Computed values

compound	symmetry	case	method	remark	result
wurtzite zinc sulfide	-	Zn_S, in the growth that favours it most	r2SCAN with HSE06 band edges	-	formation energy (charge +2, Fermi level at VBM) -0.44 eV; formation energy (charge +1, Fermi level at VBM) 1.35 eV; formation energy (charge 0, Fermi level at VBM) 3.31 eV; formation energy (charge -1, Fermi level at VBM) 6.03 eV; formation energy (charge -2, Fermi level at VBM) 9.54 eV; formation energy (charge -3, Fermi level at VBM) 13.22 eV
Ga2SeS2	Imm2	at 300 K	r2SCAN meta-GGA	-	upper cut-off frequency enclosing 50% of the integrated spectral thermal conductivity κ(ω) 53 cm-1; upper cut-off frequency enclosing 90% of the integrated spectral thermal conductivity κ(ω) 106 cm-1
W4Se5Te3	P3m1	-	HSEsol	-	calculated Eg^dir 0.899 eV
Tb5Zn2Sb	I4/mcm	-	r2SCAN meta-GGA	-	crystal density 8.31 g/cm^3; energy above the convex hull of competing phases -1 meV/atom; DOS at the Fermi level 0.61 per eV per atom
Mg₃WO₆	#148	Wᵢ	HSE06 hybrid DFT	further charges may be stable	charge-state transition level (+/0) referenced to the VBM 4.78 eV; donor ionization energy (+/0) 0.02 eV
Nb₂GeB	#194	-	r2SCAN meta-GGA	-	calculated band gap 0.00 eV
Y₄Zn₂MgAl	#123	1 + 1 superlattice	PBEsol+SOC	-	calculated band gap 0.00 eV
AcSnF7	P21	-	r2SCAN meta-GGA	-	formation enthalpy -3.54 eV per atom
ordered CsSr₀.₅Ca₀.₅Br₃	#225	-	r2SCAN+rVV10	-	avg. Bader vol. (Cs) 43.7 Å³; avg. Bader vol. (Sr) 18.3 Å³; avg. Bader vol. (Ca) 13.1 Å³; avg. Bader vol. (Br) 44.1 Å³
ScSb₃S₆	#36	-	r2SCAN+rVV10	-	magnetization M 0.00 μB per atom
Ti₄CoZn	#123	-	r2SCAN meta-GGA	-	density of states at the Fermi level 0.54 per eV per atom
tilasite (CaMg(AsO₄)F)	-	N_O, site 8f at 0.11 0.22 0.62, in the growth that favours it most	r2SCAN with HSE06 band edges	-	formation energy (charge +1, Fermi level at VBM) 1.94 eV; formation energy (charge 0, Fermi level at VBM) 3.59 eV; formation energy (charge -1, Fermi level at VBM) 6.50 eV
Mn₃Al₂B₂	#65	(111) surface plane	r2SCAN meta-GGA	-	electron work function 4.67 eV
Ca2CoC	I-42d	-	r2SCAN meta-GGA	-	Ca-3d N(EF) per eV per Ca atom 0.099; Co-3d N(EF) per eV per Co atom 0.12; C-2p N(EF) per eV per C atom 0.031
Y₄Sb₂PS	#10	-	r2SCAN+rVV10	-	density of states at the Fermi level 0.24 per eV per atom
Cs2Hg2ThS5	P2/c	-	r2SCAN+rVV10	-	Th 5f-band center vs. VBM (occupied states) -0.82 eV; S 3p orbital occupancy per atom 4.9; S 3p-band center vs. VBM (occupied states) -1.39 eV